Simulation summary

Nb2Pd5Pt5 (C2/m) / DFT (r2SCAN) / resistivity times mean free path along worst axis: 26.2 ×10⁻¹⁶ Ω m²
Ta3NbC (C2/m) / DFT (r2SCAN) / resistivity times mean free path along worst axis: 25.9 ×10⁻¹⁶ Ω m²
Pd7Pt3 (C2/m) / DFT (r2SCAN) / resistivity times mean free path along worst axis: 6.96 ×10⁻¹⁶ Ω m² / spin polarisation of current: 3 %
Sr2PdGa3Al4 (P-4m2) / DFT (r2SCAN) / resistivity times mean free path along worst axis: 47.1 ×10⁻¹⁶ Ω m²
La2Rh4CuSb3 (P-4m2) / DFT (r2SCAN) / resistivity times mean free path along worst axis: 57.7 ×10⁻¹⁶ Ω m²
La2FeCo (R3m) / r2SCAN+rVV10 / resistivity times mean free path along worst axis: 28.8 ×10⁻¹⁶ Ω m² / spin polarisation of current: 43 %
MgHfPt4Zn2 (P4/mmm) / DFT (r2SCAN) / resistivity times mean free path along worst axis: 41.6 ×10⁻¹⁶ Ω m²
WFeB2 (Amm2) / DFT (r2SCAN) / resistivity times mean free path along worst axis: 13.5 ×10⁻¹⁶ Ω m² / spin polarisation of current: -25 %
CuTe3 (R-3m) / r2SCAN+rVV10 / resistivity times mean free path along worst axis: 12.8 ×10⁻¹⁶ Ω m²
CaMg2Ga6 (Immm) / DFT (r2SCAN) / resistivity times mean free path along worst axis: 35.7 ×10⁻¹⁶ Ω m²
Ru2Rh (C2/m) / DFT (r2SCAN) / resistivity times mean free path along worst axis: 8.00 ×10⁻¹⁶ Ω m²
Nb6NiAs2 (P-62m) / DFT (r2SCAN) / resistivity times mean free path along worst axis: 19.4 ×10⁻¹⁶ Ω m²
La4SnGeTe2 (P2/m) / r2SCAN+rVV10 / resistivity times mean free path along worst axis: 191 ×10⁻¹⁶ Ω m²
Pt2In3 (P-3m1) / DFT (r2SCAN) / resistivity times mean free path along worst axis: 29.1 ×10⁻¹⁶ Ω m²
ScRu3Ga4 (Pmma) / DFT (r2SCAN) / resistivity times mean free path along worst axis: 19.4 ×10⁻¹⁶ Ω m²
Sr2LaPd2 (P4/mbm) / DFT (r2SCAN) / resistivity times mean free path along worst axis: 29.7 ×10⁻¹⁶ Ω m²